First-principles data

Compound	Symmetry	Functional	Remark	Result
MoNi7	No. 225	PBEsol+SOC	-	net moment 1.05 μB/formula unit
ReFe2In	No. 225	WC	another spin order may be lower	net moment per formula unit 2.13 μB
RhSbSe	No. 198	DFT (r2SCAN)	-	magnetic moment per formula unit 0.00 μB
Rb3ZnF5	No. 123	DFT (r2SCAN)	-	net magnetic moment 0.00 μB per formula unit
NaSr2Sb	No. 225	r²SCAN+rVV10	-	total magnetic moment per formula unit 0.00 μB
AgBi2CuSe4	Imma	DFT (r2SCAN)	-	magnetic moment 0.00 μB/formula unit
Pb2OBrCl	Cmme	r²SCAN+rVV10	-	total magnetic moment per formula unit 0.00 μB
Pd2P2O7	C2/m	DFT-PBEsol	-	magnetic moment 0.00 μB per formula unit
jamesonite (Pb4FeSb6S14)	-	HSEsol	in its own antiferromagnetic order	total spin moment 0.00 μB per formula unit
ScTi2Ru3	Cmmm	DFT (r2SCAN)	-	total spin moment per formula unit 0.00 μB
CuHgMnSnSe4	I-4	r²SCAN+rVV10	-	total magnetic moment per formula unit 0.00 μB
Ti7C5As4	No. 166	DFT (r2SCAN)	-	total magnetic moment 0.00 μB per formula unit
SrPbVI6	No. 146	DFT-PBE	-	total magnetic moment 3.00 μB per formula unit
Na2ZnRhO4	No. 10	hybrid DFT (HSE06)	the magnetic order is undecided	net moment 1.00 μB per formula unit
Al2O	No. 225	DFT (r2SCAN)	-	net moment 1.01 μB/formula unit
Hf2In	No. 140	r²SCAN+rVV10	-	total magnetic moment 0.00 μB per formula unit
MgCr2Nb2O9	No. 36	PBE+U	another spin order may be lower	magnetic moment per formula unit 6.01 μB
HfCr4C5	R-3m	DFT-PBEsol	another spin order may be lower	magnetic moment per formula unit 4.38 μB
MnCo3	No. 221	DFT (LDA)	-	net moment 0.00 μB per formula unit
Pb2Hf7O16	No. 148	DFT (r2SCAN)	-	total magnetic moment per formula unit 0.00 μB
MnGa2Se4	No. 121	DFT-PBE	-	magnetic moment per formula unit 0.00 μB
SrCo6O11	No. 194	DFT (r2SCAN)	the magnetic order is undecided	magnetic moment 6.00 μB per formula unit
GdOs2Si2	I4/mmm	DFT (r2SCAN)	-	total magnetic moment 7.2 μB per formula unit
Co2PtNi	No. 65	DFT-PBE	another spin order may be lower	magnetic moment 4.50 μB/formula unit